- Y2RhSbO7 (Imma): r2SCAN+SOC undoped carriers of each sign (900 K) 4.6e+16 per cm³
- Mn<sub>2</sub>Fe<sub>2</sub>Co (11-20) surface (R3m, No. 160), t<sub>film</sub> = 7.3 Å: MEAM (force field) surface energy 1.94 J/m²
- BaNiPuO<sub>6</sub> (P2<sub>1</sub>/c, No. 14): DFT-HSE06 computed band gap 2.19 eV
- Hf4Fe4Ge7 (I4/mmm): DFT-r2SCAN mean Bader basin volume (Hf) 14.4 Å³, mean Bader basin volume (Fe) 11.8 Å³, mean Bader basin volume (Ge) 17.9 Å³
- BaHgCdBr<sub>6</sub> (P312, No. 149): r2SCAN+rVV10 shifted to the HSE06 gap onset of direct absorption at 1 per μm 3.70 eV, computed onset above band gap 0.38 eV, onset of direct absorption at 10 per μm 4.11 eV, direct absorption at 589 nm 0.00 per μm, efficiency of an ideal solar cell 0.5 μm thick by direct absorption 0.7 %
- Chevrel-phase Mo<sub>3</sub>Te<sub>4</sub>: DFT-r2SCAN resistivity times mean free path along worst axis 177 ×10⁻¹⁶ Ω m²
- strontium sulphate (P2<sub>1</sub>/c, No. 14), T = 600 K: DFT-r2SCAN cubic forces at classical thermal displacements percent of harmonic 19
- KZnAs (P6<sub>3</sub>/mmc, No. 194): r2SCAN+rVV10 density 3.86 g/cm³, energy above competing phases -100 meV/atom, cohesive energy 2.48 eV/atom
- La<sub>2</sub>ScIn<sub>2</sub> (C2/m, No. 12): DFT-r2SCAN mean Bader charge (La) 1.22 e, mean Bader charge (Sc) 1.26 e, mean Bader charge (In) -1.85 e
- LiBaInSb<sub>2</sub> (I-4m2, No. 119): r2SCAN+rVV10 field gradient Vzz (Sb) -24.8 ×10²¹ V/m², field gradient's asymmetry (Sb) 0.20, quadrupole coupling size (Sb) 325 MHz, highest NQR line (Sb) 96.8 MHz
- Ag<sub>2</sub>SnBiTe<sub>4</sub> (Imma, No. 74), Imma ordered phase, 62% dissimilar pairs: PET-MAD-S 1.6 (machine-learned potential) volume 29.2 Å³ per atom
- ordered Hf<sub>0.5</sub>Zr<sub>1.5</sub>Co (Fmm2, No. 42): DFT-r2SCAN bulk modulus 114 GPa
- SrPd<sub>2</sub>SnAs (P4/nmm, No. 129): DFT-r2SCAN mean Bader basin volume (Sr) 19.1 Å³, mean Bader basin volume (Pd) 22.3 Å³, mean Bader basin volume (Sn) 24.3 Å³, mean Bader basin volume (As) 21.6 Å³
- Sc4InSiC2 (P-6m2): DFT-r2SCAN mean Bader basin volume (Sc) 10.8 Å³, mean Bader basin volume (In) 33.5 Å³, mean Bader basin volume (Si) 27.9 Å³, mean Bader basin volume (C) 17.6 Å³
- HfTi<sub>2</sub>C<sub>2</sub>N (11-20) surface (P3m1, No. 156), t<sub>film</sub> = 9.3 Å: DFT-HSE06 work function 3.40 eV
- Ag<sub>2</sub>Au<sub>3</sub>Zn<sub>7</sub> (P2/m, No. 10): DFT-r2SCAN field gradient's asymmetry (Ag) 0.99
- Zn<sub>3</sub>BeSe<sub>4</sub> (P-43m, No. 215), T = 300 K: DFT-r2SCAN lattice thermal conductivity 16 W/(m K), isotopically pure lattice thermal conductivity 17 W/(m K), lattice thermal conductivity in 100 nm grains 7.3 W/(m K), lattice thermal diffusivity 8.9 mm²/s, isochoric heat capacity 1.79 MJ/(m³ K), heat capacity weighted anharmonic linewidth percent of frequency 0.67
- KIn(C2O4)2·4H2O (I41/a): DFT-HSE06 computed least direct gap 5.50 eV, computed band gap with spin-orbit coupling 5.48 eV
- CoGaGe (P4/nmm, No. 129): DFT-r2SCAN mean phonon frequency (Co) 193 cm-1, mean phonon frequency (Ga) 166 cm-1, mean phonon frequency (Ge) 179 cm-1
- Zn<sub>2</sub>InTaN<sub>4</sub> (Pmn2<sub>1</sub>, No. 31): DFT-r2SCAN (remark: signs depend on the cell's orientation) ions' part of the Pockels coefficient (r33) -0.23 pm/V, ions' part of the Pockels coefficient (r51) 0.55 pm/V, ions' part of the Pockels coefficient (r13) 0.48 pm/V, ions' part of the Pockels coefficient (r23) 0.20 pm/V, ions' part of the Pockels coefficient (r42) 0.25 pm/V
- LiSr<sub>4</sub>Si<sub>4</sub>N<sub>8</sub>F (P4nc, No. 104): DFT-r2SCAN rms displacement at 298 K (Li, c) 0.140 Å, rms displacement at 298 K (Li, perpendicular to c) 0.082 Å, rms displacement at 298 K (Sr, c) 0.080 Å, rms displacement at 298 K (Sr, perpendicular to c) 0.076 Å, rms displacement at 298 K (Si, c) 0.053 Å, rms displacement at 298 K (Si, perpendicular to c) 0.054 Å
- VNb (Imma, No. 74): DFT-r2SCAN lattice constant a 4.457 Å, lattice constant b 4.466 Å, lattice constant c 6.306 Å, density 7.611 g/cm³, mean distance to the nearest neighbour 2.730 Å, mean distance from V to its 8 nearest neighbours 2.732 Å
- ScSbTe (I4/mmm, No. 139): r2SCAN+rVV10 shear modulus 36.3 GPa, Young's modulus 92.9 GPa, Poisson ratio 0.28, density 6.41 g/cm³, hydrostatic bulk modulus 69.6 GPa, universal anisotropy index 1.3
- SnSe<sub>3</sub> (100) surface (P2<sub>1</sub>/m, No. 11), t<sub>film</sub> = 11.1 Å: DFT-HSE06 surface electron affinity 4.44 eV
- NaClO<sub>4</sub>·2H<sub>2</sub>O (P-1, No. 2), electrons as charge carriers: r2SCAN+SOC Seebeck coefficient at 600 K (doping 1e+18 per cm³) -514 μV/K, Seebeck coefficient at 600 K (doping 1e+19 per cm³) -318 μV/K, Seebeck coefficient at 600 K (doping 1e+20 per cm³) -139 μV/K
- ZrSn2Se4 (Pbam): r2SCAN+rVV10 mean Bader charge (Zr) 2.04 e, mean Bader charge (Sn) 0.92 e, mean Bader charge (Se) -0.97 e
- Tl2Cr2TeSe6 (C2/m): r2SCAN+rVV10 electron density of states mass 0.57 m_e, effective density of conduction states at 300 K 1.1e+19 per cm³, distance to the next conduction band of its spin 0.02 eV, distance to the conduction bottom of the other spin 0.30 eV, hole mass 0.45 m_e, hole density of states mass 0.45 m_e
- CuMn<sub>2</sub>S<sub>4</sub> (Fd-3m, No. 227): DFT-r2SCAN colour CIELAB (L*) 65, colour CIELAB (a*) 12, colour CIELAB (b*) -6, colour CIELAB (C*) 13
- RuRh6Pt (P4/mmm): DFT-r2SCAN computed band gap with spin-orbit coupling 0.00 eV
- BaPbGe<sub>2</sub>O<sub>6</sub> (Fm-3m, No. 225): WC shear modulus (Hill average) 117.7 GPa, Young's modulus (Hill average) 287.3 GPa, elastic constant C11 284.0 GPa, elastic constant C12 115.0 GPa, elastic constant C44 147.0 GPa, Poisson's ratio (Hill average) 0.221
- CaBi<sub>2</sub>O<sub>4</sub> (C2/m, No. 12), Pb on the Bi site (PbBi), growth conditions most conducive to defect formation: r2SCAN with HSE06 band edges formation energy with Fermi level in mid gap 0.70 eV
- Nb2WSe2S4 (Cm): r2SCAN+rVV10 mean Bader basin volume (Nb) 12.5 Å³, mean Bader basin volume (W) 14.3 Å³, mean Bader basin volume (Se) 23.7 Å³, mean Bader basin volume (S) 23.3 Å³